Calculated properties

Task: estimate the PBEsol result for orthorhombic LaTiO3 (space group Pnma).
Answer: cell volume (20 atoms) 240.8 Å³

Q: What does OFR2 give for MgHgZn2Se4 (space group Cm)?
A: The unit-cell volume is 396.0 Å³ and the number of formula units Z is 2.

Q: What does r2SCAN give for LiRa2IO6 (space group Fm-3m)?
A: The volume of the conventional unit cell (40 atoms) is 588.4 Å³ and the volume per atom is 14.71 Å³.

Task: estimate the r2SCAN result for Zr3Cu4Si4 (space group Immm).
Answer: conventional cell volume (22 atoms) 326.7 Å³

Task: estimate the PBE+D3(BJ) result for rock-salt CsCl (space group Fm-3m).
Answer: cell volume V 334.3 Å³ and number of formula units Z 4

Q: What does N12 give for CsRb2I3 (space group P-3m1)?
A: The conventional cell volume is 323.5 Å³ and the number of formula units Z is 1.

Task: estimate the SevenNet-0+D3(BJ) (machine-learned potential) result for HfZrO4 (space group Pmmn).
Answer: unit cell volume 134.9 Å³, number of atoms in the cell 12 and volume per atom 11.24 Å³

Task: estimate the PET-OMat-S (machine-learned potential) result for Ru2Ge (space group Pnma).
Answer: volume of the conventional unit cell 168.3 Å³, number of formula units Z 4 and volume per atom 14.03 Å³